DFT results

DFT (PBEsol) gives Ca5Sn2Sb (Fmmm) an average DOS within approximately ±0.4 eV of the Fermi level of 0.343 states/eV per atom.
mTASK gives cubic Mg2ScZn (F-43m) an average DOS within approximately ±0.4 eV of the Fermi level of 0.351 states/eV per atom.
TM predicts that rhombohedral CaLa3Pt8 (R3m) has an average DOS within approximately ±0.4 eV of the Fermi level of 0.542 states/eV per atom.
HSE06 hybrid DFT gives tetragonal HfNbRuZn (I4/mmm) an average DOS within approximately ±0.4 eV of the Fermi level of 0.494 states/eV per atom, a Voigt–Reuss–Hill shear modulus of 55.08 GPa, an aggregate Young's modulus Y (VRH) of 149.0 GPa, a highest Gamma-point phonon wavenumber of the calculated cell of 220.9 cm^-1, a mixing enthalpy with respect to P4/mmm Hf2RuZn and P4/mmm Nb2RuZn of 63.59 meV/atom and a polycrystalline Poisson's ratio ν (Hill average) of 0.353.